Simulation summary

Crystal, Space group, Theory, Magnetisation [T]
F6 Li1 Pu1 Rb2, No. 225, r2SCAN meta-GGA, 0.35